First-principles data

DFT (r2SCAN) gives TaRhZn (space group Cmcm) a magnetic moment per atom of 0.00 Bohr magnetons per atom.